Calculated properties

| Formula | Space group | System | Functional | Result |
|---|---|---|---|---|
| La₅Zn₄Al | P4/mmm | (110) surface plane, 10.4 Å thick | r²SCAN+SOC | DOS within ~0.2 eV of EF 0.901 states/eV per atom |
| Ca₂ZrF₈ | I4̄2m | - | r²SCAN | powder SHG coefficient 0.04 pm/V; maximum SHG coefficient d for parallel pump and harmonic polarizations 0.06 pm/V; Miller's delta 0.021 pm/V |
| CuScSnS₃ | Cmcm | - | r²SCAN | mean atoms-in-molecules (AIM) basin volume for Cu 12.1 Å³; mean atoms-in-molecules (AIM) basin volume for Sc 10.1 Å³; mean atoms-in-molecules (AIM) basin volume for Sn 21.1 Å³; mean atoms-in-molecules (AIM) basin volume for S 24.4 Å³ |
| BaMnAlF₇ | C2/c | - | r²SCAN+U | root-mean-square displacement of barium atoms along a at 298 K 0.097 angstrom; b-axis RMS displacement of Ba at 298 K 0.097 angstrom; Ba c-axis RMS displacement at 298 K 0.101 angstrom; root-mean-square displacement of manganese atoms along a at 298 K 0.112 angstrom; b-axis RMS displacement of Mn at 298 K 0.096 angstrom; Mn c-axis RMS displacement at 298 K 0.090 angstrom |